Simulation summary

Q: What does DFT (r2SCAN) give for SrTcO4F [C2/m]?
A: The hole effective mass along [001] is 38 m0.

Q: What does DFT (r2SCAN) give for NaBiWTeO8 [I-4]?
A: The hole effective mass mh* in the (001) plane is 4.5 m0 and the hole effective mass along [001] is 8.1 m0.

Q: What does DFT (r2SCAN) give for Dy4GaSbS9 [Aea2]?
A: The hole effective mass along [100] is 1.6 m0, the hole effective mass along [010] is 2.5 m0 and the hole effective mass along [001] is 6.0 m0.

Q: What does DFT (r2SCAN) give for Ba6O5Se [C2/m]?
A: The [10−1] hole mass is 0.42 m0, the [101] hole mass is 6.0 m0 and the hole effective mass along [010] is 9.9 m0.

Task: estimate the r2SCAN+rVV10 result for C12H18O4 [P-1].
Answer: effective mass of holes at an angle of 15° to [1−10] 15 m0, effective mass of holes at an angle of 25° to [111] 27 m0 and hole effective mass at 16 degrees from the crystallographic c direction 37 m0

Q: What does DFT (r2SCAN) give for MgAl6O10 [Cm]?
A: The hole effective mass along [100] is 1.5 m0 and the hole effective mass along [010] is 8.6 m0.

Task: estimate the r2SCAN+rVV10 result for C2H4O [P21/c].
Answer: hole effective mass along [010] 2.7 m0, valence-band hole effective mass at an angle of 2° to the reciprocal axis c* 6.7 m0 and effective hole mass along a direction 2° from the a axis 10 m0

Task: estimate the r2SCAN+rVV10 result for CsOsHBr6 [P-1].
Answer: hole effective mass mh* at 12° from [010] 4.0 m0, effective mass of holes at an angle of 20° to [11−1] 9.0 m0 and effective mass of holes at an angle of 4° to [101] 19 m0

Q: What does r2SCAN+rVV10 give for CsK2CuS2 [Pnnm]?
A: The hole effective mass along [100] is 2.3 m0, the hole effective mass along [010] is 3.1 m0 and the hole effective mass along [001] is 15 m0.

Q: What does r2SCAN+U+rVV10 give for FeF3·9H2O [R3]?
A: The hole effective mass mh* in the (001) plane is 13 m0 and the hole effective mass along [001] is 7.9 m0.

Q: What does r2SCAN+rVV10 give for C8H11ClCuN2O3S [P-1]?
A: The effective hole mass along a direction 8° from the a axis is 33 m0.

Q: What does r2SCAN+rVV10 give for C2H3N3OS [P-1]?
A: The effective mass of holes at an angle of 19° to [110] is 11 m0 and the effective mass of holes at an angle of 3° to [1−10] is 16 m0.

Task: estimate the DFT (r2SCAN) result for RbKHF [R3m].
Answer: hole effective mass mh* in the (001) plane 3.7 m0

Task: estimate the DFT (r2SCAN) result for RbBiHgF6 [P312].
Answer: hole effective mass mh* in the (001) plane 6.3 m0

Task: estimate the DFT (r2SCAN) result for CsTl2AlF6 [R-3m].
Answer: hole effective mass mh* in the (001) plane 1.3 m0

Q: What does r2SCAN+U give for Ge2VO6 [P21/c]?
A: The hole effective mass along [001] is 4.6 m0 and the hole effective mass along [010] is 10 m0.

Q: What does r2SCAN+rVV10 give for TlP2 [P21/c]?
A: The effective hole mass along a direction 16° from the a axis is 0.22 m0, the hole effective mass along [010] is 0.23 m0 and the valence-band hole effective mass at an angle of 16° to the reciprocal axis c* is 5.6 m0.

Task: estimate the DFT (r2SCAN) result for LaMoO4F [C2/m].
Answer: effective mass of holes at an angle of 2° to [101] 12 m0 and effective mass of holes at an angle of 17° to [10−1] 24 m0

Q: What does DFT (r2SCAN) give for Bi2O2S [I4/mmm]?
A: The hole effective mass mh* in the (001) plane is 0.58 m0 and the hole effective mass along [001] is 9.9 m0.

Q: What does DFT (r2SCAN) give for NbBO4 [I41/amd]?
A: The hole effective mass mh* in the (001) plane is 1.6 m0 and the hole effective mass along [001] is 4.3 m0.

Q: What does DFT (r2SCAN) give for K2HBO2 [Cmc21]?
A: The hole effective mass along [001] is 3.1 m0 and the hole effective mass along [010] is 6.3 m0.

Task: estimate the r2SCAN+rVV10 result for LiBaTaS4 [P21/m].
Answer: hole effective mass along [010] 0.68 m0, hole effective mass at 6° from the normal to the bc plane 1.8 m0 and hole effective mass at 6 degrees from the crystallographic c direction 12 m0

Task: estimate the DFT (r2SCAN) result for Ti2Pd2GaBi [I-42d].
Answer: hole effective mass mh* in the (001) plane 1.4 m0 and hole effective mass along [001] 1.4 m0

Task: estimate the DFT (r2SCAN) result for CdSe2O5 [C2/c].
Answer: valence-band hole effective mass at an angle of 19° to the reciprocal axis c* 1.7 m0, effective hole mass along a direction 19° from the a axis 2.3 m0 and hole effective mass along [010] 6.7 m0

Q: What does r2SCAN+rVV10 give for LaZnCl5 [C2/c]?
A: The [10−1] hole mass is 4.3 m0, the effective mass of holes at an angle of 2° to [101] is 5.7 m0 and the hole effective mass along [010] is 11 m0.

Q: What does r2SCAN+U give for AgHgNiF6 [C2/c]?
A: The effective mass of holes at an angle of 25° to [101] is 4.1 m0, the effective mass of holes at an angle of 3° to [10−1] is 8.7 m0 and the hole effective mass along [010] is 13 m0.

Task: estimate the r2SCAN+U result for TiGeMoO6 [P-31c].
Answer: hole effective mass mh* in the (001) plane 2.2 m0 and hole effective mass along [001] 4.6 m0

Task: estimate the r2SCAN+rVV10 result for C26H30O19 [C2].
Answer: hole effective mass along [010] 11 m0 and hole effective mass along [100] 17 m0

Q: What does DFT (r2SCAN) give for KPr(SO4)2 [P-1]?
A: The effective hole mass along a direction 6° from the a axis is 5.3 m0 and the effective mass of holes at an angle of 14° to [01−1] is 48 m0.

Q: What does DFT (r2SCAN) give for CaAl2SiO6 [P2/c]?
A: The effective mass of holes at an angle of 25° to [101] is 1.6 m0 and the effective mass of holes at an angle of 8° to [10−1] is 33 m0.

Q: What does r2SCAN+rVV10 give for ordered NaI0.2Cl0.8 [I4/m]?
A: The hole effective mass mh* in the (001) plane is 5.0 m0 and the hole effective mass along [001] is 8.8 m0.

Task: estimate the r2SCAN+rVV10 result for RbKCa2As2 [P4mm].
Answer: hole effective mass mh* in the (001) plane 3.9 m0 and hole effective mass along [001] 1.7 m0